First-principles data

We ran HISS on orthorhombic cesium lead bromide and found that its lowest zone-center optical phonon frequency (negative if imaginary) is 17.84 cm-1.
We ran DFT-PBEsol on Nb2SrBaO6 (Fm-3m, cubic) (under 7.5 GPa pressure) and found that its lowest zone-center optical phonon frequency (negative if imaginary) is 54.90 cm-1.
We ran DFT-PBEsol on Ca6HfSe2S6 (Fm-3m) and found that its lowest zone-center optical phonon frequency (negative if imaginary) is 82.16 cm-1.
When Zn2CuRu (P4/mmm, tetragonal) is calculated with hybrid DFT (HSE06), the lowest zone-center optical phonon frequency (negative if imaginary) is 119.3 cm-1.